Computed values

* amorphous Mg₀.₆₄Si₀.₃₆O₁.₃₆: HSE06 (remark: a learned potential made the glass) calculated band gap (tail states included) 5.187 eV
* amorphous Si92Sc8 oxynitride with 9% N: HSE06 (remark: a learned potential made the glass) calculated band gap (tail states included) 5.069 eV